Calculated properties

PrMn2O5 in No. 55
functional: Boltzmann equation in r2SCAN+U
remark: without scattering by spins
ratio of the largest to the smallest principal lattice thermal conductivity at 300 K in r2SCAN with a Hubbard U correction: 1.47
lattice thermal conductivity along the least conductive direction at 300 K (r2SCAN+U): 10.71 W/m-K
orientation-averaged phonon thermal conductivity at T = 300 K from r²SCAN+U Boltzmann transport calculations: 13.35 W/m-K

KZrVF7 in No. 52
functional: Boltzmann equation in r2SCAN+U
remark: without scattering by spins
ratio of the largest to the smallest principal lattice thermal conductivity at 300 K in r2SCAN with a Hubbard U correction: 1.31
lattice thermal conductivity along the least conductive direction at 300 K (r2SCAN+U): 0.95 W/m-K
orientation-averaged phonon thermal conductivity at T = 300 K from r²SCAN+U Boltzmann transport calculations: 1.11 W/m-K